Calculated properties

Q: What does DFT (r2SCAN) give for BaSr8Ca3 in P-31m?
A: The magnetic moment is 0.1 μB/atom.